With DFT (r2SCAN), we obtain for Li2CN2 (I4/mmm, #139) a cell volume V of 116.9 Å³, a number of formula units Z of 2 and a volume per atom of 11.69 Å³.
Calculations on Ni2TaGa (Fm-3m) with r²SCAN+rVV10 yield a volume of the conventional unit cell (16 atoms) of 205.9 Å³.
Calculations on LaScNb2O8 (I-4, #82) with rSCAN yield a volume of the conventional unit cell of 298.0 Å³, a number of formula units Z of 2 and a volume per atom of 12.42 Å³.
With hybrid DFT (HSE06), we obtain for TaMo (Cmme, #67) a volume of the conventional unit cell (Z = 4) of 132.9 Å³ and a volume per atom of 16.62 Å³.
With DFT (r2SCAN), we obtain for Sr2BiRuO6 (C2/m, #12) a unit cell volume (Z = 2) of 286.0 Å³.
With DFT (r2SCAN), we obtain for WTeO6 (R-3) a unit cell volume (hexagonal axes) of 291.8 Å³ and a number of formula units Z of 3.
With DFT (r2SCAN), we obtain for Sr2Ni3Sn5 (Ibam, #72) a volume of the conventional unit cell of 888.4 Å³ and a number of formula units Z of 4.
With DFT (r2SCAN), we obtain for ThPb (Amm2, #38) a volume of the conventional unit cell of 1115 Å³, a number of formula units Z of 18 and a volume per atom of 30.97 Å³.
Calculations on TiCuBi (P63/mmc, #194) with DFT (PBE) yield a cell volume V of 112.2 Å³, a number of atoms in the cell of 6 and a volume per atom of 18.70 Å³.
With TM, we obtain for MgLuScB6 (P-6m2, #187) a conventional cell volume of 90.74 Å³ and a number of atoms in the cell of 9.
Calculations on CsLa2CuSe6 (C2/c) with r²SCAN+rVV10 yield a unit cell volume of 1180 Å³ and a number of atoms in the cell of 40.
With r²SCAN+rVV10, we obtain for Ba4GeP4 (P-43n, #218) a volume of the unit cell of 2246 Å³ and a number of atoms in the cell of 72.